Within DFT-HSE06, a N_Te center in CaLaAgTe3 (P21/m) (site 2e at 0.58 0.25 0.34) is found to have a (+1/-1) CTL above the VBM of 0.24 eV and a (+1/-1) CTL below the CBM of 1.01 eV.
Mg2CoRuAs2 (Ibam) was studied in DFT-r2SCAN, where its modulus of rigidity equals 52.8 GPa, its Young's modulus equals 136 GPa, its negative ratio of transverse to axial strain equals 0.29, its mass density equals 6.14 g cm⁻³, its bulk modulus (K) equals 108 GPa and its universal anisotropy equals 0.26.
RbNbTeO6 (P-4m2) was studied in r2SCAN+rVV10, where its mass density equals 4.93 g cm⁻³ and its energy of cohesion equals 5.11 eV/atom.
Within DFT-PBEsol, AgAuAl2O4 (P-6m2) is found to have a calculated band gap Eg of 0.5 eV.
Within r2SCAN with HSE06 band edges, Mg on Al's site in Ca2Al2O5 (Ima2) (site 4a at 0 0 0.49, in the growth that favours it most) (remark: further charges may be stable) is found to have a formation energy in the -1 charge state with the Fermi level at the valence band maximum of 2.08 eV.
A Zr_In center in In2O3 (Pbcn) (in the growth that favours it most) was studied in r2SCAN with HSE06 band edges (remark: Its formation energy is below zero at every Fermi level, so either the crystal takes up this defect in bulk, or a competing phase that would limit it isn't listed), where its defect formation energy E^f for a mid-gap Fermi level equals -1.45 eV.
KCu3S2 (C2/m) was studied in DFT-r2SCAN, where its elastic constant C44 equals 21.2 GPa, its elastic constant C55 equals 18.4 GPa, its elastic constant C66 equals 15.8 GPa, its elastic constant C15 equals -4.3 GPa, its elastic constant C25 equals 4.7 GPa and its elastic constant C35 equals 4.5 GPa.
Within DFT-r2SCAN, PbPtF6 (R-3m) is found to have a minimum Pt–F interatomic distance of 1.94 Å and a minimum Pb–F interatomic distance of 2.72 Å.
Ba8Mn8O23 (Amm2) was studied in r2SCAN+U shifted to the HSE06 gap, where its refractive index along the a axis at 589 nm equals 2.46, its nb(589 nm) equals 2.24 and its refractive index nc at 589 nm equals 2.30.
Within DFT-PBEsol, Ba2Au2In (Immm) is found to have a lowest zone-centre optic mode frequency (negative when imaginary) of 50.38 cm-1, an electron-phonon coupling constant λ of 0.555 and a mean free path of electrons at 300 K of 4.365 nm.
Within r2SCAN+rVV10, LaO (P63/m) is found to have an average QTAIM charge of La of 1.44 e and an average QTAIM charge of O of -1.44 e.
Within DFT-r2SCAN, HfNbAg2Ge4 (P4mm) is found to have an interband part of Im ε(ω) at a photon energy of 3 eV of 15 and an interband part of Im ε(ω) at a photon energy of 5 eV of 12.
amorphous Ge31As14Si14Se32.8S8.2 was studied in a learned potential, where its ρ equals 4.017 g cm⁻³, its atom density equals 36.956 atoms/nm³ and its mean number of nearest neighbours per atom equals 3.037.
CsTmZnTe3 (Cmcm) was studied in r2SCAN+rVV10, where its B/G equals 1.52, its longitudinal wave velocity equals 2.74 km/s, its vt equals 1.62 km/s, its average sound speed v_avg equals 1.80 km/s, its Debye temp. equals 164 K and its κ_min equals 0.31 W/m-K.
Ag2TiTe3 (C2/m) was studied in r2SCAN+rVV10, where its electron m* (∥ b) equals 0.68 m_0, its me* (14° from [101]) equals 1.5 m_0 and its electron effective mass at 33° from the c axis equals 7.9 m_0.
BaTi4(PO4)6 (R-3) (at 300 K) was studied in DFT-r2SCAN, where its lattice thermal conductivity (κl) along [100] equals 1.8 W/m-K, its b-axis lattice thermal conductivity equals 1.8 W/m-K and its c-axis phonon thermal conductivity kph equals 2.1 W/m-K.
Within DFT-r2SCAN, CuAu-ordered Ga0.5Al0.5As is found to have an electron effective mass in the ab plane of 0.17 m_0 and an effective electron mass in the c direction of 0.17 m_0.
Pd3Hf (Pm-3m) was studied in DFT-r2SCAN, where its modulus of rigidity (Hill average) equals 92.00 GPa, its Hill-averaged Young's modulus equals 239.3 GPa, its c11 equals 295.6 GPa, its c12 equals 152.0 GPa, its c44 equals 108.6 GPa and its maximum zone-centre phonon frequency ω_max of the modelled cell equals 227.2 cm-1.
The 193Ir Mössbauer spectrum of ErIr3B2 (P6/mmm) was studied in DFT-r2SCAN, where its δ(Ir) relative to metallic Ir equals 0.03 mm/s.
The (100) surface of Fe3Si (Fm-3m) (ending in 2 Fe over FeSi and, on the other side, ending in FeSi over 2 Fe) was studied in DFT-r2SCAN, where its γ_avg equals 2.26 J/m^2 and its half the trace of the mean surface stress tensor (tensile positive) equals 2.9 N/m.
Ba3ZnPtO6 (R-3c) was studied in DFT-r2SCAN, where its me* (DOS) equals 14 m_0, its CB effective density of states at 300 K equals 1.4e+21 cm⁻³, its energy separation to the next conduction band equals 0.00 eV, its mh* equals 2.7 m_0, its DOS effective mass m*_DOS (holes) equals 6.8 m_0 and its effective density of states in the valence band at 300 K equals 4.4e+20 cm⁻³.
CoPt5Sb (P4/mmm) was studied in DFT-HSE06, where its calculated band gap Eg equals 0.0 eV.
Within r2SCAN+rVV10, a-(SiO2)0.895(Y2O3)0.072(La2O3)0.033 (remark: a learned potential made the glass) is found to have a dielectric constant (electronic part) of 2.49 and a static dielectric constant κ of 5.98.
Within DFT-PBEsol, IrRhCo8 (P2/m) (1 + 1 superlattice) is found to have an average DOS within approximately ±0.4 eV of the Fermi level of 1.361 states/eV per atom, an electron spin polarization in an energy window around EF of -30.82 % and a max. atomic spin moment ms of 1.667 Bohr magnetons.
BaGa12O19 (P63mc) (at 600 K) was studied in DFT-r2SCAN, where its intragranular κ_lat along the a axis (grain size 100 nm) equals 2.1 W/m-K, its b-axis κph within one 100 nm crystallite equals 2.1 W/m-K and its κL along c in a single 100 nm grain equals 1.6 W/m-K.
Ag2SiS3 (Cc) (-1% uniaxial strain along [010]) was studied in DFT-HSE06, where its V/N equals 21 Å³/atom.
Within r2SCAN+rVV10, AgMgI3 (P-31m) is found to have an E_above_hull of 29 meV/atom, an energy of cohesion of 2.68 eV/atom, a mass density of 5.07 g cm⁻³ and a ΔEf with SOC of -0.796 eV/atom.
The (110) surface of Mg2ZnN2 (I4/mmm) (6.6 Å film) was studied in DFT-HSE06, where its mean nearest-neighbour distance equals 1.955 Å, its slab thickness d between the centres of the outermost atoms equals 4.908 Å and its minimum interatomic distance equals 1.833 Å.
Sc3InAl2N6 (P3m1) was studied in BLYP, where its orientationally averaged effective hole mass (harmonic average) equals 0.650 m_0.
ordered Ta0.5Nb0.5Si2 (C2/m) was studied in DFT-r2SCAN, where its DOS(EF) equals 0.27 per eV per atom.
F on O's site in Cd(CH4N2S)2(SCN)2·2H2O (P-1) (in equilibrium with the phases into which the crystal would decompose) was studied in r2SCAN+rVV10 with HSE06 band edges, where its defect formation energy E^f for a mid-gap Fermi level equals 2.01 eV.
Within DFT-r2SCAN, the (010) surface of Cu2ZnSiSeS3 (Cm) is found to have a surface energy per unit area of 0.6 J/m^2.